Calculated properties

(PH4)Cl·3HF (space group #1) | r²SCAN+rVV10 | unit cell volume: 129.5 Å³ | number of atoms in the cell: 12
HgAgLiSiS4 (space group #7) | GGA-PBEsol | unit cell volume: 338.3 Å³ | number of formula units Z: 2